First-principles data

SrSnSe₂ (space group Cm) by DFT (LDA) → unit cell volume (8 atoms) 221.7 Å³